Q: What does DFT-r2SCAN give for LaAg6F12 [R-3]?
A: The effective density of valence states at 300 K is 5e+20 per cm³, the distance to the next valence band of its spin is 0.00 eV and the distance to the valence top of the other spin is 0.28 eV.

Q: What does DFT-r2SCAN give for CaYP7O20 [C2/c]?
A: The rms displacement at 298 K (Ca, a) is 0.096 Å, the rms displacement at 298 K (Ca, b) is 0.093 Å, the rms displacement at 298 K (Ca, c) is 0.099 Å, the rms displacement at 298 K (Y, a) is 0.092 Å, the rms displacement at 298 K (Y, b) is 0.085 Å and the rms displacement at 298 K (Y, c) is 0.084 Å.

Task: estimate the DFT-r2SCAN result for Ca2ScInO [P4/mmm].
Answer: states at the Fermi level per eV per atom of its element (Ca 3d) 0.11, states at the Fermi level per eV per atom of its element (Sc 3d) 0.32, states at the Fermi level per eV per atom of its element (In 5s) 0.003, states at the Fermi level per eV per atom of its element (In 5p) 0.090 and states at the Fermi level per eV per atom of its element (O 2p) 0.001

Task: estimate the r²SCAN+U result for BaMoF5 [P2_12_12_1].
Answer: other spins edge below the valence band top 3.02 eV and other spins edge above the conduction band bottom 0.04 eV

Q: What does DFT-r2SCAN give for Hf3FeRu4 [P4/mmm]?
A: The states at the Fermi level per eV per atom of its element (Hf 5d) is 0.16, the states at the Fermi level per eV per atom of its element (Fe 3d) is 0.18 and the states at the Fermi level per eV per atom of its element (Ru 4d) is 0.20.

Q: What does MACE-MPA-0 (machine-learned potential) give for Co4Al3Ge [P4/mmm] (-3% biaxial strain in the (001) plane, other dimensions held)?
A: The lowest optical phonon at the zone centre (negative if imaginary) is 125.6 cm⁻¹.

Q: What does DFT-r2SCAN give for the 193Ir Mössbauer spectrum of Y2Ru3Ir [P63/mmc]?
A: The isomer shift against Ir metal (Ir) is 1.30 mm/s.

Task: estimate the GLLB-SC result for Ga5Al3Se5S3 [P3m1] (at 3 GPa) (remark: doubtful).
Answer: mean electron mass 0.59 electron masses

Q: What does DFT-r2SCAN give for La5Fe3In2 [I2_13]?
A: The states at the Fermi level per eV per atom of its element (La 5d) is 0.67, the states at the Fermi level per eV per atom of its element (La 4f) is 0.091, the states at the Fermi level per eV per atom of its element (Fe 3d) is 0.85, the states at the Fermi level per eV per atom of its element (In 5s) is 0.020 and the states at the Fermi level per eV per atom of its element (In 5p) is 0.46.

Q: What does PBEsol+DMFT give for IrNi2Sb6 [P-31m]?
A: The largest lasting moment of a d shell in the paramagnet is 0.032 μB and the largest instantaneous moment of a d shell is 0.970 μB.

Task: estimate the r²SCAN+rVV10 result for the (010) surface of Ba2LaAlSe5 [Cmc2_1] (LaSe-terminated, with Se beneath).
Answer: filled surface states above valence top 0.45 eV and tensile surface stress averaged over directions 0.3 N/m

Task: estimate the DFT-HSE06 result for Ba5Bi4 [Cmce].
Answer: calculated smallest direct gap 0.820 eV